Computed values

Ga₃Co₂ in P3̄m1; r2SCAN; unit cell volume (Z = 1): 67.40 Å³
CoCuK₂H₆ in P3̄m1; vdW-DF3-opt1; cell volume V: 119.9 Å³; number of formula units Z: 1; volume per atom: 11.99 Å³
Al₄InP₄Sb in Imm2; SevenNet-l3i5 (machine-learned potential); cell volume: 470.9 Å³; number of atoms in the cell: 20
Cd₂Ag₃CuI₈ in C2; PBEsol; volume of the conventional unit cell (Z = 2): 983.2 Å³
GaPd₅CsTe₂ in P4/mmm; r2SCAN+rVV10; unit cell volume (9 atoms): 199.2 Å³; volume per atom: 22.13 Å³
LuLiSiCO₆ in R3; r2SCAN; conventional cell volume (hexagonal axes): 344.6 Å³; number of atoms in the cell: 30; volume per atom: 11.49 Å³
NiCo₂Pd₃Si₃ in Pm; SevenNet-l3i5 (machine-learned potential); conventional cell volume (Z = 1): 115.8 Å³
ZnSnO₂ in Pmma; rev-vdW-DF2; volume of the unit cell (Z = 2): 145.0 Å³
Cd₃Sn₃S₂Te₄ in Pm; PBEsol; unit cell volume: 326.1 Å³; number of atoms in the cell: 12; volume per atom: 27.18 Å³
CaRuO3 in Imma; MACE-MPA-0 (machine-learned potential); unit cell volume (20 atoms): 236.3 Å³
Ba12Ru3WO28 in P-1; r2SCAN; volume of the conventional unit cell: 715.4 Å³; number of atoms in the cell: 44; volume per atom: 16.26 Å³
HfSBr in R3m; r2SCAN+rVV10; cell volume (hexagonal axes): 208.9 Å³; number of formula units Z: 3